Calculations on rhombohedral graphite (carbon) (NM calculation) with r2SCAN+rVV10 yield a shear modulus of 121 GPa and a Young's modulus of 292 GPa. Experimentally, C (diamond, Fd-3m) has a shear modulus of 520 GPa and a Young's modulus of 1140 GPa (indenter).

With r2SCAN, we obtain for Gd3RuO7 [Cmc21] a mean on site force constant (Gd) of 201 N/m, a mean on site force constant (Ru) of 547 N/m and a mean on site force constant (O) of 179 N/m.

Calculations on CrB-type nickel monoboride (-4.5% strain along the [010] axis, no transverse cell relaxation) with HSE06 yield a computed band gap of 0.00 eV. Measurements on unstrained NiB (Cmcm) find a band gap of 0 eV (metallic, no gap).

With r2SCAN+U, we obtain for Ti₂O₃ (titanium(III) oxide) [Pbca] a density of 4.50 g/cm³. As measured, Ti2O3 (trigonal, R-3c) has a density of 4.6 g/cm³.

With HSE06, we obtain for K₂CuP₂O₇ [Pnma] a sizes of the largest moments within atomic spheres (Cu) of 0.77 μB.

With r2SCAN, we obtain for Zr₃InCN [P3̄m1] a field gradient Vzz (In) of -25.2 ×10²¹ V/m², a field gradient's asymmetry (In) of 0.00, a quadrupole coupling size (In) of 471 MHz, a highest NQR line (In) of 78.5 MHz, a field gradient Vzz (C) of 0.59 ×10²¹ V/m² and a field gradient's asymmetry (C) of 0.00.

Calculations on Cu₃(AsO₄)₂ (copper(II) arsenate) [P1̄] (600 K) with r2SCAN yield a cubic forces at classical thermal displacements percent of harmonic of 25, a four phonon percent of heat carrying phonons scattering of 23 and a tunnelling percent of conductivity of 15.

With r2SCAN, we obtain for WO₃ (tungsten trioxide) [P2₁2₁2₁] a cohesive energy with spin-orbit coupling of 6.33 eV/atom. Measurements on WO3 (P21/c) find a cohesive energy of 2439.8 kJ/mol (standard enthalpy of atomisation at 298 K).